HSE06+D3 run on ISY (space group Pmmn) finished: cell volume V = 210.2 Å³, number of atoms in the cell = 6
GFN1-xTB (tight binding) run on Cu (space group Fm-3m) finished: unit cell volume (4 atoms) = 55.87 Å³, volume per atom = 13.97 Å³
r2SCAN run on Fe2Si3Zr3 (space group Cmcm) finished: unit cell volume (Z = 4) = 511.7 Å³, volume per atom = 15.99 Å³
PBEsol run on GeNiSc (space group Pnma) finished: cell volume V = 180.9 Å³, number of atoms in the cell = 12
r2SCAN+rVV10 run on Cu3Ga2P4 (space group Pm) finished: unit cell volume (18 atoms) = 306.9 Å³
PBEsol run on AsGaInN (space group Pmc21) finished: unit cell volume = 148.4 Å³, number of formula units Z = 2
r2SCAN+D3(BJ) run on GeS4Se4Si3 (space group Imm2) finished: unit cell volume = 601.8 Å³, number of formula units Z = 2
r2SCAN run on Ga2InTh2 (space group P4/mbm) finished: unit cell volume (Z = 2) = 248.5 Å³, volume per atom = 24.85 Å³
r2SCAN+rVV10 run on O3SnW (space group R-3) finished: volume of the unit cell (hexagonal axes, Z = 24) = 1750 Å³, volume per atom = 14.58 Å³
B3LYP run on Cu2SiS3 (space group Cmc21) finished: unit cell volume (Z = 4) = 451.0 Å³
PET-OMAD-S+D3(BJ) (machine-learned potential) run on Al3GaIn2Se6 (space group Cm) finished: unit cell volume (24 atoms) = 584.8 Å³, volume per atom = 24.37 Å³
r2SCAN run on Al5C3N (space group P63mc) finished: volume of the conventional unit cell (Z = 2) = 203.2 Å³, volume per atom = 11.29 Å³
MACE-MPA-0 (machine-learned potential) run on RuCo2Ni2RhAl6 (space group Pmm2) finished: unit-cell volume (12 atoms) = 149.2 Å³
vdW-DF-C09 run on Mg2ScPd3 (space group P4/mmm) finished: conventional cell volume = 97.78 Å³, number of atoms in the cell = 6
r2SCAN run on AgCl6LaLi2 (space group R3) finished: unit cell volume (hexagonal axes, Z = 3) = 705.3 Å³
Stillinger-Weber (force field) run on Hg3SeTe3Zn (space group Pmm2) finished: unit-cell volume (8 atoms) = 247.0 Å³, volume per atom = 30.88 Å³